Calculated properties

LDA run on VTe₂, 2D sheet finished: spin polarisation in the vicinity of the Fermi level = -16.10 %